- cubic CsHgFeF₆ (cesium mercury iron fluoride) in F4̄3m: HSE06 spin-alignment-induced bandgap narrowing in HSE06 0.27 eV, FM-state bandgap (HSE06) 3.74 eV
- MgMnF4 in P21/c: HSE06 spin-alignment-induced bandgap narrowing in HSE06 0.81 eV, FM-state bandgap (HSE06) 4.75 eV